Simulation summary

double perovskite Ba2YOsO6, at a temperature of 300 K by r2SCAN -> κ_lat 7.0 W/mK, lattice thermal conductivity without isotope scattering 7.1 W/mK, lattice thermal conductivity including grain-boundary scattering (100 nm grains) 5.1 W/mK, phonon thermal diffusivity Dph 3.0 mm²/s, isochoric heat capacity Cv 2.32 MJ/(m³ K), heat-capacity-weighted anharmonic linewidth-to-frequency ratio in percent 1.4
Rb2LiRhBr6 (space group P-3m1, No. 164) by r2SCAN+rVV10 -> energy separation between the two highest valence bands 0.00 eV
RbTbSe4 (space group P4/nbm) by r2SCAN -> density ρ 5.46 g/cm3, E_compound − E_competing phases -3 meV per atom
Ca2IrZn3 (space group R-3m, No. 166) by r2SCAN -> calculated VBM–CBM gap 0.0 eV
D022 NbPd3 (space group I4/mmm), -0.5% biaxial strain in the (110) plane by r2SCAN+SOC -> near-Fermi-level density of states (DOS, window half-width ≈ 0.2 eV) 0.450 states/eV per atom, avg. Fermi velocity vF 4.745 10⁵ m/s, energy relative to the unstrained structure 0.908 meV per atom, mean in-plane stress σ∥ (positive = tensile) -1.935 GPa
Si(SO4)2 (space group C2/m, No. 12), at a temperature of 300 K by r2SCAN+rVV10 -> κ_lat 6.5 W/mK, lattice thermal conductivity without isotope scattering 6.5 W/mK, lattice thermal conductivity including grain-boundary scattering (100 nm grains) 5.5 W/mK, phonon thermal diffusivity Dph 3.1 mm²/s, isochoric heat capacity Cv 2.08 MJ/(m³ K), heat-capacity-weighted anharmonic linewidth-to-frequency ratio in percent 2.4
Ba3Sn2Sb2 (space group C2/m) by r2SCAN+rVV10 -> mean Bader atomic volume of barium 30.3 Å³, mean Bader atomic volume of tin 35.9 Å³, mean Bader atomic volume of antimony 50.6 Å³
URh2Ge2 (space group I4/mmm, No. 139), (101)-oriented surface, Rh-terminated, with Ge beneath by r2SCAN -> work function 4.7 eV